monoclinic RbAm₂SbS₈ [Cm] by r2SCAN+rVV10 (remark: One compound that might be among its lowest competing phases, Am6Sb6S17 (structure by analogy, space group P2_12_12_1, with 116 atoms in its primitive cell), went uncalculated, so the energy above the hull may be too low) => E_above_hull 58 meV per atom
Cs2Rb2V2O7 [C2/m] by r2SCAN meta-GGA => E_above_hull 0.0 meV per atom, E_coh 4.94 eV/atom, ρ_calc 4.08 g/cc
hexagonal YScO₃ [P6₃/mmc] by r2SCAN meta-GGA => E_above_hull 37 meV per atom, E_coh 7.17 eV/atom, ρ_calc 4.47 g/cc; vs experiment: YScO3 (perovskite, Pnma): density = 4.931 g/cm³ (from unit-cell volume)
tetragonal Ac₂HfO₂N₂ [I4/mmm] by r2SCAN meta-GGA => E_above_hull 21 meV per atom, E_coh 6.68 eV/atom, ρ_calc 9.93 g/cc, heat of formation with spin-orbit effects included -2.582 eV/atom
monoclinic Ca₂MnN₂ [C2/m] by r2SCAN meta-GGA => E_above_hull 25 meV per atom, E_coh 4.34 eV/atom, ρ_calc 3.48 g/cc
monoclinic AuTeO₄ [C2/m] by r2SCAN meta-GGA => E_above_hull 61 meV per atom, E_coh 3.44 eV/atom, ρ_calc 8.36 g/cc, heat of formation with spin-orbit effects included -0.591 eV/atom
monoclinic Bi₂ZnS₄ [C2/m] by r2SCAN meta-GGA => E_above_hull 68 meV per atom, E_coh 3.07 eV/atom, ρ_calc 6.09 g/cc, heat of formation with spin-orbit effects included -0.427 eV/atom
triclinic C₁₅H₁₆N₅O₃ [P1̄] by r2SCAN+rVV10 => E_above_hull 259 meV per atom, E_coh 4.89 eV/atom, ρ_calc 1.50 g/cc
monoclinic Li₃VF₆ [C2/c] by r2SCAN+U => E_above_hull 0.0 meV per atom, ρ_calc 3.02 g/cc
triclinic C₁₂H₂₄Cl₂CuN₄O₁₈Sr₂ [P1̄] by r2SCAN+rVV10 => E_above_hull 131 meV per atom, E_coh 4.61 eV/atom, ρ_calc 2.15 g/cc
tetragonal Sr₅Co₂N₄ [P4/ncc] by r2SCAN meta-GGA => E_above_hull 0.0 meV per atom, E_coh 4.10 eV/atom, ρ_calc 4.39 g/cc
Mg3In2I8 [C2/m] by r2SCAN+rVV10 => E_above_hull 65 meV per atom, E_coh 2.66 eV/atom, ρ_calc 4.36 g/cc, heat of formation with spin-orbit effects included -0.924 eV/atom
triclinic C₄H₁₂N₄O₇Zn [P1̄] by r2SCAN+rVV10 => E_above_hull 434 meV per atom, E_coh 3.99 eV/atom, ρ_calc 2.08 g/cc
triclinic Eu₂CuGe₄O₁₂ [P1̄] by r2SCAN+U => E_above_hull 29 meV per atom, ρ_calc 5.45 g/cc
Tl3CrSe3 [P21/m] by r2SCAN+rVV10 => E_above_hull 18 meV per atom, E_coh 3.28 eV/atom, ρ_calc 8.07 g/cc, heat of formation with spin-orbit effects included -0.530 eV/atom
C24H32Br6N4Pb [P-1] by r2SCAN+rVV10 => E_above_hull 131 meV per atom, E_coh 4.55 eV/atom, ρ_calc 2.45 g/cc, heat of formation with spin-orbit effects included -0.204 eV/atom
monoclinic Na₂CoTeO₆ [Cc] by r2SCAN+U => E_above_hull 0.0 meV per atom, ρ_calc 4.68 g/cc, heat of formation with spin-orbit effects included -1.461 eV/atom
fluorite CdF2 [Fm-3m] by r2SCAN meta-GGA => E_above_hull 0.0 meV per atom, E_coh 3.44 eV/atom, ρ_calc 6.39 g/cc; vs experiment: cohesive energy = 3.32 eV per atom (heats of formation), density = 6.34 g/cm³ (single crystal)
triclinic AuO(OH) [P1̄] by r2SCAN meta-GGA => E_above_hull 18 meV per atom, E_coh 3.32 eV/atom, ρ_calc 8.17 g/cc, heat of formation with spin-orbit effects included -0.485 eV/atom
orthorhombic BaIn₂ThCl₈ [Pmmm] by r2SCAN+rVV10 => E_above_hull 62 meV per atom, E_coh 4.15 eV/atom, ρ_calc 4.01 g/cc, heat of formation with spin-orbit effects included -2.119 eV/atom
monoclinic K₃FeIn₂O₆ [C2/m] by r2SCAN+U => E_above_hull 59 meV per atom, ρ_calc 4.99 g/cc
orthorhombic RbPbAuS₂ [Cmme] by r2SCAN+rVV10 => E_above_hull 104 meV per atom, E_coh 3.46 eV/atom, ρ_calc 6.16 g/cc, heat of formation with spin-orbit effects included -0.625 eV/atom
monoclinic MgI₂·2H₂O [C2/m] by r2SCAN+rVV10 => E_above_hull 0.0 meV per atom, E_coh 3.38 eV/atom, ρ_calc 3.36 g/cc, heat of formation with spin-orbit effects included -1.173 eV/atom
monoclinic HfO(SO₄) [C2/c] by r2SCAN meta-GGA => E_above_hull 18 meV per atom, E_coh 5.77 eV/atom, ρ_calc 5.11 g/cc, heat of formation with spin-orbit effects included -2.410 eV/atom
monoclinic In₃AsP₂ [Cc] by r2SCAN+rVV10 => E_above_hull 2 meV per atom, E_coh 3.37 eV/atom, ρ_calc 5.06 g/cc
KYI4 [C2/m] by r2SCAN+rVV10 => E_above_hull 40 meV per atom, E_coh 3.46 eV/atom, ρ_calc 4.04 g/cc, heat of formation with spin-orbit effects included -1.597 eV/atom
orthorhombic Sr₂CaF₆ [Immm] by r2SCAN meta-GGA => E_above_hull 12 meV per atom, E_coh 5.45 eV/atom, ρ_calc 3.99 g/cc
Ra2La2Mn4O11 [Cmmm] by r2SCAN+U => E_above_hull 0.0 meV per atom, ρ_calc 7.41 g/cc, heat of formation with spin-orbit effects included -2.770 eV/atom
monoclinic TlAu(IO₃)₄ [C2] by r2SCAN meta-GGA => E_above_hull 0.0 meV per atom, E_coh 2.81 eV/atom, ρ_calc 6.10 g/cc, heat of formation with spin-orbit effects included -0.310 eV/atom
rhombohedral NiTeF₆ [R3̄] by r2SCAN+U => E_above_hull 108 meV per atom, ρ_calc 4.46 g/cc, heat of formation with spin-orbit effects included -2.151 eV/atom
triclinic C₆H₆N₂O₅ [P1̄] by r2SCAN+rVV10 => E_above_hull 223 meV per atom, E_coh 4.97 eV/atom, ρ_calc 1.80 g/cc
2H-LiNbSe₂ by r2SCAN meta-GGA => E_above_hull 0.0 meV per atom, E_coh 4.51 eV/atom, ρ_calc 5.87 g/cc